Calculated properties

| crystal | symmetry | system | theory | phonon frequency below which 50% of the heat is carried [cm⁻¹] | phonon frequency below which 90% of the heat is carried [cm⁻¹] |
|---|---|---|---|---|---|
| ε-zinc dihydroxide | - | at 300 K | r2SCAN | 44 | 86 |
| Hf3ZrO8 | P-1 | at 600 K | r2SCAN | 73 | 382 |